Simulation summary

1. YAs3O9 in Cc: r2SCAN calculated band gap of the nonpolar reference structure 4.22 eV